Simulation summary

Within the Boltzmann equation for a metal (r2SCAN, scaled by Ziman's formula, with PBEsol's spin-orbit correction), Hf2GaC (space group P63/mmc) is found to have a phonon contribution to the resistivity at 77 K from Ziman's formula with the r2SCAN functional and any spin-orbit coupling (SOC) correction of 3.41 μΩ·cm.
Within r2SCAN meta-GGA, intermetallic NbPd$_2$Cu$_2$ (space group C2/m, monoclinic) is found to have a lightness (L*) of 78, a redness (a*) of 3, a CIE b* of 0.00 and a chroma (C*$_{ab}$) of 3.